First-principles data

* LuIrSi (Pnma, #62): PBE cell volume 207.2 Å³, number of atoms in the cell 12
* chalcopyrite LiGaTe2 (I-42d): optB88-vdW cell volume (16 atoms) 485.3 Å³, volume per atom 30.33 Å³
* CrPd6Cu (P4/mmm, #123): r2SCAN cell volume (8 atoms) 115.5 Å³
* GeBiSbSe4 (I-4m2, #119): MACE-MPA-0 (machine-learned potential) cell volume (14 atoms) 386.5 Å³
* K2CaI2Br2 (Cm): SevenNet-l3i5+D3(BJ) (machine-learned potential) cell volume (Z = 2) 512.0 Å³
* InAl3As4 (Pmm2, #25): r2SCAN cell volume 192.9 Å³, number of atoms in the cell 8
* molybdomenite (PbSeO3): PBE cell volume (10 atoms) 168.4 Å³
* TiNbRh6In4 (Cmmm, #65): PET-MAD-S 1.6 (machine-learned potential) (remark: doubtful: it relaxed to a cell whose proportions differ from the given one's by over 8%) cell volume (24 atoms) 390.2 Å³, volume per atom 16.26 Å³
* GeBr3 (R-3): LDA cell volume (hexagonal axes, Z = 6) 750.3 Å³
* ScAlN2 (P3m1, #156): HSE06 cell volume (4 atoms) 44.88 Å³
* NaHg2F7 (P1): r2SCAN cell volume 280.0 Å³, number of atoms in the cell 20
* NaNiTeO4 (Imma): PBE+U cell volume (Z = 4) 373.8 Å³
* Mn2FePb (P4/mmm, #123): HSE06 (remark: doubtful) cell volume 73.69 Å³, number of atoms in the cell 4
* Nb2RuCo3 (R-3m, #166): PET-OMat-S (machine-learned potential) cell volume (hexagonal axes) 241.9 Å³, number of formula units Z 3
* MgAl2PbO6 (R3, #146): PBEsol cell volume (hexagonal axes) 301.6 Å³, number of atoms in the cell 30
* NaBa2MoO6 (R3m, #160): r2SCAN+U cell volume (hexagonal axes, Z = 3) 438.9 Å³, volume per atom 14.63 Å³
* SrCoO6I (P312, #149): LDA+U cell volume 114.2 Å³, number of formula units Z 1
* BaRhSi (P2_13, #198): r2SCAN cell volume 292.9 Å³, number of formula units Z 4
* Ti9Nb4Al11 (Cmmm, #65): r2SCAN cell volume 790.1 Å³, number of atoms in the cell 48
* CaPb2Bi2 (P-3m1, #164): PET-OMAD-S (machine-learned potential) cell volume 172.7 Å³, number of formula units Z 1
* NaH6TeO6F (R3, #146): r2SCAN+rVV10 cell volume (hexagonal axes, Z = 3) 408.6 Å³
* Ba2LaLuPd4P4 (C2/m, #12): r2SCAN cell volume (24 atoms) 525.8 Å³, volume per atom 21.91 Å³
* Na2ZnSn4Ge (I-42d, #122): r2SCAN cell volume (Z = 4) 853.4 Å³, volume per atom 26.67 Å³
* Sr4Bi2O (I4/mmm, #139): r2SCAN cell volume 443.1 Å³, number of formula units Z 2